Simulation summary

PBEsol against the same mixture relaxed again run on MoB2O6 (P1, no. 1), compare: mixture finished: PBEsol energy relative to the mixture of competing phases = 39 meV per atom